DFT results

Q: What does DFT-r2SCAN give for Sr3Ru2O7 (strontium ruthenium oxide) (I4/mmm)?
A: The electronic DOS at the Fermi energy is 0.18 per eV per atom.

Q: What does DFT-r2SCAN give for BaNi2P3 (barium nickel phosphide) (Cmcm)?
A: The electronic DOS at the Fermi energy is 0.30 per eV per atom.

Q: What does DFT-r2SCAN give for Mg5Ag4Al intermetallic (P4/mmm)?
A: The electronic DOS at the Fermi energy is 0.32 per eV per atom.

Task: estimate the DFT-r2SCAN result for VW2Mo5 (I4/mmm).
Answer: electronic DOS at the Fermi energy 0.47 per eV per atom

Q: What does DFT-r2SCAN give for ordered Hf0.5Zr1.5S3 (C2/m)?
A: The electronic DOS at the Fermi energy is 0.45 per eV per atom.

Task: estimate the DFT-r2SCAN result for Ni5Pt6Sn intermetallic (Immm).
Answer: electronic DOS at the Fermi energy 0.92 per eV per atom

Q: What does DFT-r2SCAN give for Ba6CuAg3 intermetallic (P21/m)?
A: The electronic DOS at the Fermi energy is 0.67 per eV per atom.

Q: What does r²SCAN+rVV10 give for La8PTe4S3 (R-3m)?
A: The electronic DOS at the Fermi energy is 0.35 per eV per atom.